Simulation summary

When Nb3Mo4Cr in P4/mmm is calculated with r²SCAN, the hull distance is 103 meV atom⁻¹, the cohesion energy is 5.67 eV per atom, the D(E_F) is 0.51 per eV per atom, the unrenormalised electronic heat capacity coefficient is 9.68 mJ/(mol K²) and the density is 9.31 g/cc. When Ni1 Pd4 Pt3 in I4/mmm is calculated with r²SCAN, the hull distance is 35 meV atom⁻¹, the cohesion energy is 4.80 eV per atom, the D(E_F) is 1.12 per eV per atom, the unrenormalised electronic heat capacity coefficient is 21.12 mJ/(mol K²), the density is 15.16 g/cc and the formation energy per atom including spin-orbit coupling is -0.039 eV per atom. We ran r²SCAN on Rh3 Sc2 Si1 in R-3m and found that its hull distance is 49 meV atom⁻¹, its cohesion energy is 5.87 eV per atom, its D(E_F) is 0.61 per eV per atom, its unrenormalised electronic heat capacity coefficient is 8.58 mJ/(mol K²) and its density is 7.52 g/cc. When Rh5 Sc1 in Cmmm is calculated with r²SCAN, the hull distance is 58 meV atom⁻¹, the cohesion energy is 5.61 eV per atom, the D(E_F) is 1.11 per eV per atom, the unrenormalised electronic heat capacity coefficient is 15.72 mJ/(mol K²) and the density is 10.69 g/cc. When Fe3 Rh2 in I4/mmm is calculated with r²SCAN, the hull distance is 12 meV atom⁻¹, the cohesion energy is 5.18 eV per atom, the D(E_F) is 0.71 per eV per atom, the unrenormalised electronic heat capacity coefficient is 8.30 mJ/(mol K²) and the density is 9.48 g/cc. We ran r²SCAN on Ag6 Ca2 La1 in P6/mmm and found that its hull distance is 29 meV atom⁻¹, its cohesion energy is 3.07 eV per atom, its D(E_F) is 0.51 per eV per atom, its unrenormalised electronic heat capacity coefficient is 10.71 mJ/(mol K²) and its density is 6.69 g/cc. We ran r²SCAN on Cs1 F6 Pd1 Tl1 in Imma and found that its hull distance is 86 meV atom⁻¹, its cohesion energy is 3.36 eV per atom, its D(E_F) is 0.18 per eV per atom, its unrenormalised electronic heat capacity coefficient is 3.87 mJ/(mol K²), its density is 5.50 g/cc and its formation energy per atom including spin-orbit coupling is -1.991 eV per atom. We ran r²SCAN on La1 Rh1 Zn1 in P-62m and found that its hull distance is 22 meV atom⁻¹, its cohesion energy is 4.30 eV per atom, its D(E_F) is 0.45 per eV per atom, its unrenormalised electronic heat capacity coefficient is 3.21 mJ/(mol K²) and its density is 8.23 g/cc. When As1 F1 Ra1 in Cmcm is calculated with r2SCAN+rVV10, the hull distance is 0.0 meV atom⁻¹, the cohesion energy is 4.40 eV per atom, the D(E_F) is 0.18 per eV per atom, the unrenormalised electronic heat capacity coefficient is 1.29 mJ/(mol K²), the density is 7.01 g/cc and the formation energy per atom including spin-orbit coupling is -2.528 eV per atom. We ran r²SCAN on LaFeSn2 in P-1 and found that its hull distance is 134 meV atom⁻¹, its cohesion energy is 4.19 eV per atom, its D(E_F) is 0.38 per eV per atom, its unrenormalised electronic heat capacity coefficient is 3.56 mJ/(mol K²), its density is 7.17 g/cc and its formation energy per atom including spin-orbit coupling is -0.412 eV per atom. We ran r²SCAN on Au1 Rh5 Zn6 in Immm and found that its hull distance is 0.0 meV atom⁻¹, its cohesion energy is 3.73 eV per atom, its D(E_F) is 0.37 per eV per atom, its unrenormalised electronic heat capacity coefficient is 10.6 mJ/(mol K²), its density is 11.24 g/cc and its formation energy per atom including spin-orbit coupling is -0.445 eV per atom. We ran r2SCAN+rVV10 on Ba2 S3 Sb1 in Immm and found that its hull distance is 94 meV atom⁻¹, its cohesion energy is 4.42 eV per atom, its D(E_F) is 0.18 per eV per atom, its unrenormalised electronic heat capacity coefficient is 2.52 mJ/(mol K²), its density is 4.67 g/cc and its formation energy per atom including spin-orbit coupling is -1.675 eV per atom. When Au8 Cu1 In2 in Immm is calculated with r²SCAN, the hull distance is 14 meV atom⁻¹, the cohesion energy is 3.38 eV per atom, the D(E_F) is 0.31 per eV per atom, the unrenormalised electronic heat capacity coefficient is 8.0 mJ/(mol K²), the density is 15.26 g/cc and the formation energy per atom including spin-orbit coupling is -0.106 eV per atom. When C1 Hf2 Ni1 in Cmcm is calculated with r²SCAN, the hull distance is 46 meV atom⁻¹, the cohesion energy is 7.00 eV per atom, the D(E_F) is 0.40 per eV per atom, the unrenormalised electronic heat capacity coefficient is 3.80 mJ/(mol K²), the density is 12.35 g/cc and the formation energy per atom including spin-orbit coupling is -0.754 eV per atom. When Cl5 Cs2 In2 in Imma is calculated with r2SCAN+rVV10, the hull distance is 90 meV atom⁻¹, the cohesion energy is 3.18 eV per atom, the D(E_F) is 0.10 per eV per atom, the unrenormalised electronic heat capacity coefficient is 2.07 mJ/(mol K²) and the density is 3.61 g/cc. We ran r²SCAN on Ge1 Sr2 Zn5 in Cmcm and found that its hull distance is 69 meV atom⁻¹, its cohesion energy is 2.18 eV per atom, its D(E_F) is 0.58 per eV per atom, its unrenormalised electronic heat capacity coefficient is 10.88 mJ/(mol K²) and its density is 5.63 g/cc. When Ag2 Au9 Sn1 in P4/mmm is calculated with r²SCAN, the hull distance is 36 meV atom⁻¹, the cohesion energy is 3.34 eV per atom, the D(E_F) is 0.33 per eV per atom, the unrenormalised electronic heat capacity coefficient is 9.4 mJ/(mol K²), the density is 16.24 g/cc and the formation energy per atom including spin-orbit coupling is -0.020 eV per atom. When Fe1 Sc3 Sn3 in C2/m is calculated with r²SCAN, the hull distance is 109 meV atom⁻¹, the cohesion energy is 4.28 eV per atom, the D(E_F) is 0.54 per eV per atom, the unrenormalised electronic heat capacity coefficient is 8.89 mJ/(mol K²), the density is 5.89 g/cc and the formation energy per atom including spin-orbit coupling is -0.488 eV per atom. When Mg1 Pd4 Zn8 in I4/mmm is calculated with r²SCAN, the hull distance is 89 meV atom⁻¹, the cohesion energy is 2.66 eV per atom, the D(E_F) is 0.34 per eV per atom, the unrenormalised electronic heat capacity coefficient is 10.3 mJ/(mol K²) and the density is 8.05 g/cc. When Fe1 Si2 Tb2 in C2/m is calculated with r²SCAN, the hull distance is 28 meV atom⁻¹, the D(E_F) is 0.45 per eV per atom, the unrenormalised electronic heat capacity coefficient is 5.30 mJ/(mol K²), the density is 7.30 g/cc and the net magnetic moment excluding 4f moments is 0.00 μB per formula unit. When Al1 Co2 Ir2 V2 Zn1 in P-4m2 is calculated with r²SCAN, the hull distance is 0.0 meV atom⁻¹, the cohesion energy is 5.27 eV per atom, the D(E_F) is 0.71 per eV per atom, the unrenormalised electronic heat capacity coefficient is 13.36 mJ/(mol K²), the density is 11.23 g/cc and the formation energy per atom including spin-orbit coupling is -0.499 eV per atom. We ran r²SCAN on Au12 Cr1 Mg3 in P4/mmm and found that its hull distance is 27 meV atom⁻¹, its cohesion energy is 3.41 eV per atom, its D(E_F) is 0.31 per eV per atom, its unrenormalised electronic heat capacity coefficient is 11.8 mJ/(mol K²), its density is 14.98 g/cc and its formation energy per atom including spin-orbit coupling is -0.314 eV per atom. We ran r²SCAN on F8 K1 Na2 Th1 in I-4m2 and found that its hull distance is 91 meV atom⁻¹, its cohesion energy is 4.64 eV per atom, its D(E_F) is 0.62 per eV per atom, its unrenormalised electronic heat capacity coefficient is 17.4 mJ/(mol K²), its density is 4.23 g/cc and its formation energy per atom including spin-orbit coupling is -3.309 eV per atom. When Al2 Au2 Mg1 Y1 in P-3m1 is calculated with r²SCAN, the hull distance is 21 meV atom⁻¹, the cohesion energy is 4.00 eV per atom, the D(E_F) is 0.45 per eV per atom, the unrenormalised electronic heat capacity coefficient is 6.36 mJ/(mol K²), the density is 8.01 g/cc and the formation energy per atom including spin-orbit coupling is -0.726 eV per atom. When Ti10VBi5 in I422 is calculated with r²SCAN, the hull distance is 49 meV atom⁻¹, the cohesion energy is 4.12 eV per atom, the D(E_F) is 0.73 per eV per atom, the unrenormalised electronic heat capacity coefficient is 27.7 mJ/(mol K²), the density is 8.41 g/cc and the formation energy per atom including spin-orbit coupling is -0.151 eV per atom. We ran r²SCAN on Ba3 Ge2 Sn4 in C2/m and found that its hull distance is 15 meV atom⁻¹, its cohesion energy is 3.65 eV per atom, its D(E_F) is 0.03 per eV per atom, its unrenormalised electronic heat capacity coefficient is 0.63 mJ/(mol K²), its density is 5.72 g/cc and its formation energy per atom including spin-orbit coupling is -0.661 eV per atom. When B1 Ni8 P2 in C2/m is calculated with r²SCAN, the hull distance is 63 meV atom⁻¹, the cohesion energy is 4.90 eV per atom, the D(E_F) is 0.43 per eV per atom, the unrenormalised electronic heat capacity coefficient is 11.1 mJ/(mol K²) and the density is 8.11 g/cc. When Au12 Cr1 Zn3 in P4/mmm is calculated with r²SCAN, the hull distance is 31 meV atom⁻¹, the cohesion energy is 3.16 eV per atom, the D(E_F) is 0.32 per eV per atom, the unrenormalised electronic heat capacity coefficient is 11.8 mJ/(mol K²), the density is 16.17 g/cc and the formation energy per atom including spin-orbit coupling is -0.113 eV per atom. We ran r²SCAN on Ge2 In1 Pr2 in P4/mbm and found that its hull distance is 0.0 meV atom⁻¹, its D(E_F) is 0.41 per eV per atom, its unrenormalised electronic heat capacity coefficient is 4.90 mJ/(mol K²) and its density is 7.09 g/cc. We ran r²SCAN on Ba5SrPd in Immm and found that its hull distance is 48 meV atom⁻¹, its cohesion energy is 2.47 eV per atom, its D(E_F) is 0.76 per eV per atom, its unrenormalised electronic heat capacity coefficient is 12.46 mJ/(mol K²) and its density is 3.66 g/cc. When SrRh2Cu3 in Cmcm is calculated with r²SCAN, the hull distance is 72 meV atom⁻¹, the cohesion energy is 4.14 eV per atom, the D(E_F) is 0.48 per eV per atom, the unrenormalised electronic heat capacity coefficient is 6.78 mJ/(mol K²) and the density is 7.68 g/cc. We ran r²SCAN on Rb4KPd3F12 in Im-3m and found that its hull distance is 35 meV atom⁻¹, its cohesion energy is 3.61 eV per atom, its D(E_F) is 0.34 per eV per atom, its unrenormalised electronic heat capacity coefficient is 15.8 mJ/(mol K²) and its density is 4.60 g/cc.